DFT results

1. monoclinic Mg8Ru5Os3B32 (space group Pm): r2SCAN, with independent particles extinction coefficient k of the film at 248 nm 2.12, film n at 248 nm 2.66
2. rhombohedral Sr5Ca4MgTe10 (space group R3m): r2SCAN with the gap of HSE06, with independent particles extinction coefficient k of the film at 248 nm 1.52, film n at 248 nm 2.76
3. orthorhombic ordered HgTe0.75Se0.25 (space group Pmn2_1): r2SCAN+rVV10, with independent particles extinction coefficient k of the film at 248 nm 1.00, film n at 248 nm 2.17